First-principles data

Crystal, Space group, Functional, Result
orthorhombic RuN₂ (ruthenium nitride), Pnnm, r2SCAN meta-GGA, bare Drude plasma energy 4.02 eV; lowest unscreened intraband plasma energy over electric-field directions 3.34 eV; negative of the ratio of the real to the imaginary part of the permittivity at 633 nm 0.08; solar-weighted absorptance of an optically thick sample 44 %; VLT (10 nm film) 23 %; hyperbolic window width 0.00 eV
tetragonal Mg-Ru-Bi compound MgRuBi, I4/mmm, r2SCAN meta-GGA, bare Drude plasma energy 2.68 eV; lowest unscreened intraband plasma energy over electric-field directions 2.22 eV; lowest bulk plasmon energy 17.41 eV; solar-weighted absorptance of an optically thick sample 55 %; VLT (10 nm film) 26 %; hyperbolic window width 0.00 eV
cubic Ba₄Si₂₃ (barium silicide), Pm3̄n, r2SCAN meta-GGA, bare Drude plasma energy 1.75 eV; lowest bulk plasmon energy 14.00 eV; solar-weighted absorptance of an optically thick sample 54 %; VLT (10 nm film) 50 %; average interband dielectric loss factor ε″ over the 800–2500 nm band 25
orthorhombic Ag₃Br₃F, Cmcm, r²SCAN+rVV10, bare Drude plasma energy 2.56 eV; lowest unscreened intraband plasma energy over electric-field directions 0.41 eV; lowest bulk plasmon energy 2.02 eV; energy width of the transparent range above the plasmon 2.02 eV; solar-weighted absorptance of an optically thick sample 68 %; VLT (10 nm film) 93 %
rhombohedral Y-Zr-Ir compound Y₃ZrIr₈, R3m, r2SCAN meta-GGA, bare Drude plasma energy 2.98 eV; lowest unscreened intraband plasma energy over electric-field directions 2.93 eV; lowest bulk plasmon energy 15.24 eV; negative of the ratio of the real to the imaginary part of the permittivity at 633 nm 0.18; solar-weighted absorptance of an optically thick sample 34 %; VLT (10 nm film) 11 %
Hf2MnGa, P4/mmm, r2SCAN meta-GGA, bare Drude plasma energy 2.80 eV; lowest unscreened intraband plasma energy over electric-field directions 2.72 eV; lowest bulk plasmon energy 15.70 eV; solar-weighted absorptance of an optically thick sample 47 %; VLT (10 nm film) 14 %; hyperbolic window width 0.00 eV
TiNb3C2As2, P3m1, r2SCAN meta-GGA, bare Drude plasma energy 4.04 eV; lowest unscreened intraband plasma energy over electric-field directions 3.84 eV; lowest bulk plasmon energy 20.79 eV; solar-weighted absorptance of an optically thick sample 45 %; VLT (10 nm film) 24 %; hyperbolic window width 0.00 eV
orthorhombic La₂PtCuGe₄ (lanthanum platinum copper germanide), Amm2, r2SCAN meta-GGA, bare Drude plasma energy 3.24 eV; lowest unscreened intraband plasma energy over electric-field directions 2.57 eV; lowest bulk plasmon energy 14.33 eV; solar-weighted absorptance of an optically thick sample 43 %; VLT (10 nm film) 26 %; hyperbolic window width 0.00 eV
tetragonal Sr-Mg compound SrMg₁₁, I4₁/amd, r2SCAN meta-GGA, bare Drude plasma energy 3.43 eV; lowest unscreened intraband plasma energy over electric-field directions 3.22 eV; lowest bulk plasmon energy 10.23 eV; negative of the ratio of the real to the imaginary part of the permittivity at 633 nm 1.8; solar-weighted absorptance of an optically thick sample 17 %; VLT (10 nm film) 24 %
PrRuGe, P4/nmm, r2SCAN meta-GGA, bare Drude plasma energy 3.26 eV; lowest unscreened intraband plasma energy over electric-field directions 3.12 eV; lowest bulk plasmon energy 14.66 eV; solar-weighted absorptance of an optically thick sample 50 %; VLT (10 nm film) 24 %; hyperbolic window width 0.00 eV
monoclinic In-Ga-Sn compound In₅Ga₂Sn₄, P2/m, r2SCAN meta-GGA, bare Drude plasma energy 6.66 eV; lowest unscreened intraband plasma energy over electric-field directions 5.79 eV; lowest bulk plasmon energy 12.15 eV; negative of the ratio of the real to the imaginary part of the permittivity at 633 nm 2.1; solar-weighted absorptance of an optically thick sample 11 %; VLT (10 nm film) 11 %
tetragonal ScNi₄As₂ (scandium nickel arsenide), P4₂/mnm, r2SCAN meta-GGA, bare Drude plasma energy 3.00 eV; lowest unscreened intraband plasma energy over electric-field directions 2.52 eV; lowest bulk plasmon energy 19.28 eV; negative of the ratio of the real to the imaginary part of the permittivity at 633 nm 0.09; solar-weighted absorptance of an optically thick sample 43 %; VLT (10 nm film) 33 %
tetragonal Pd₅ZnSb (palladium zinc antimonide), P4/mmm, r2SCAN meta-GGA, bare Drude plasma energy 5.14 eV; lowest unscreened intraband plasma energy over electric-field directions 4.74 eV; negative of the ratio of the real to the imaginary part of the permittivity at 633 nm 0.31; solar-weighted absorptance of an optically thick sample 36 %; VLT (10 nm film) 20 %; hyperbolic window width 0.00 eV
orthorhombic MgNiSi (magnesium nickel silicide), Pnma, r2SCAN meta-GGA, bare Drude plasma energy 4.71 eV; lowest unscreened intraband plasma energy over electric-field directions 3.59 eV; lowest bulk plasmon energy 17.32 eV; negative of the ratio of the real to the imaginary part of the permittivity at 633 nm 0.44; solar-weighted absorptance of an optically thick sample 39 %; VLT (10 nm film) 35 %
tetragonal LaRuGeSi₂, I4mm, r2SCAN meta-GGA, bare Drude plasma energy 4.04 eV; lowest unscreened intraband plasma energy over electric-field directions 3.61 eV; lowest bulk plasmon energy 15.93 eV; solar-weighted absorptance of an optically thick sample 44 %; VLT (10 nm film) 23 %; hyperbolic window width 0.00 eV
tetragonal Mg-Ag-Au compound Mg₂AgAu₅, I4/mmm, r2SCAN meta-GGA, bare Drude plasma energy 7.74 eV; lowest unscreened intraband plasma energy over electric-field directions 7.53 eV; negative of the ratio of the real to the imaginary part of the permittivity at 633 nm 1.7; solar-weighted absorptance of an optically thick sample 20 %; VLT (10 nm film) 40 %; hyperbolic window width 0.00 eV
tetragonal LaScCu₂As₄ (lanthanum scandium copper arsenide), P4mm, r2SCAN meta-GGA, bare Drude plasma energy 4.91 eV; lowest unscreened intraband plasma energy over electric-field directions 1.14 eV; lowest bulk plasmon energy 15.96 eV; solar-weighted absorptance of an optically thick sample 45 %; VLT (10 nm film) 28 %; hyperbolic window width 0.82 eV
Sc4CoCu2Al, R-3m, r2SCAN meta-GGA, bare Drude plasma energy 3.76 eV; lowest unscreened intraband plasma energy over electric-field directions 3.44 eV; lowest bulk plasmon energy 13.59 eV; solar-weighted absorptance of an optically thick sample 45 %; VLT (10 nm film) 33 %; hyperbolic window width 0.00 eV
orthorhombic Y-Zr-Ru compound YZr₅Ru₆, Cmmm, r2SCAN meta-GGA, bare Drude plasma energy 4.74 eV; lowest unscreened intraband plasma energy over electric-field directions 4.67 eV; lowest bulk plasmon energy 11.63 eV; solar-weighted absorptance of an optically thick sample 45 %; VLT (10 nm film) 24 %; hyperbolic window width 0.00 eV
rhombohedral Zr-Ru-Al compound Zr₃Ru₄Al, R3̄m, r2SCAN meta-GGA, bare Drude plasma energy 4.15 eV; lowest unscreened intraband plasma energy over electric-field directions 4.05 eV; lowest bulk plasmon energy 14.47 eV; solar-weighted absorptance of an optically thick sample 48 %; VLT (10 nm film) 20 %; hyperbolic window width 0.00 eV
tetragonal La₂Ir₄GaSb₃ (lanthanum iridium gallium antimonide), P4̄m2, r2SCAN meta-GGA, bare Drude plasma energy 3.37 eV; lowest unscreened intraband plasma energy over electric-field directions 2.25 eV; lowest bulk plasmon energy 16.00 eV; solar-weighted absorptance of an optically thick sample 50 %; VLT (10 nm film) 32 %; hyperbolic window width 0.00 eV
SrNiRhGa2, I-4m2, r2SCAN meta-GGA, bare Drude plasma energy 4.16 eV; lowest unscreened intraband plasma energy over electric-field directions 3.61 eV; lowest bulk plasmon energy 13.37 eV; negative of the ratio of the real to the imaginary part of the permittivity at 633 nm 0.41; solar-weighted absorptance of an optically thick sample 40 %; VLT (10 nm film) 31 %
monoclinic Sr₄Ge₂Bi₅, P2/m, r²SCAN+rVV10, bare Drude plasma energy 4.25 eV; lowest unscreened intraband plasma energy over electric-field directions 3.56 eV; lowest bulk plasmon energy 11.46 eV; negative of the ratio of the real to the imaginary part of the permittivity at 633 nm 0.44; solar-weighted absorptance of an optically thick sample 43 %; VLT (10 nm film) 36 %
orthorhombic Fe-Ni compound FeNi₂, Cmcm, r2SCAN meta-GGA, bare Drude plasma energy 6.54 eV; lowest unscreened intraband plasma energy over electric-field directions 6.28 eV; lowest bulk plasmon energy 11.66 eV; negative of the ratio of the real to the imaginary part of the permittivity at 633 nm 0.13; solar-weighted absorptance of an optically thick sample 33 %; VLT (10 nm film) 15 %